First-principles data

r2SCAN+rVV10 gives C12H12AgCuN3O7 (space group #2) an E_above_hull of 371 meV per atom, an atomization energy per atom of 4.77 eV/atom and a density ρ of 2.18 g cm⁻³.

r²SCAN gives ZrTi2C2 (space group R-3m) a wavelength of the dip in reflectivity of 440 nm and a reflectance at the dip of 41 %.

r2SCAN+rVV10 gives K3Ag3Ta2S8 (space group C2/c) an EFG tensor eigenvalue V_zz for Ta of 2.69 ×10²¹ V/m², a quadrupole asymmetry parameter for tantalum of 0.38, a magnitude of the Ta quadrupole coupling constant of 206 MHz and a highest nuclear quadrupole resonance frequency of tantalum of 43.5 MHz.

r²SCAN predicts that InAlWO6 (space group P-31c) (+1% biaxial strain in the (0001) plane) has a volume of 11.1 A^3/atom.

r²SCAN predicts that Cu2 Hf1 Zr3 (space group #123) has a CIE L* of 80, a CIELAB red-green coordinate a* of -1, a yellowness (b*) of 9 and a C* of 9.

r2SCAN+rVV10 predicts that Hf2 S1 Se3 (space group #31) (at 300 K) has an ω at 50% κ_ph accumulation (100 nm grains) of 54 1/cm and an ω at 90% κ_ph accumulation (100 nm grains) of 107 1/cm.

r²SCAN gives Heusler ScPt2Sn (remark: elastically unstable) a C11 of 143 GPa, a C12 of 158 GPa and a C44 of 49.2 GPa.

r²SCAN gives Y2Ni3Si5 (space group Ibam) a mean interband ε″ (800–2500 nm) of 36.

r²SCAN gives Ti1 V3 (space group #225) a magnetic moment on the titanium atom of -0.09 μ_B.

PBEsol gives C2 N4 Ta3 Ti3 (space group #156) a K_0 of 312 GPa.

r²SCAN gives In3 Ir2 Sn1 Sr2 (space group #8) a DOS at the Fermi level of 0.44 per eV per atom.

r2SCAN+rVV10 gives As3 Ca3 La1 (space group #198) an E_f of -1.52 eV/atom.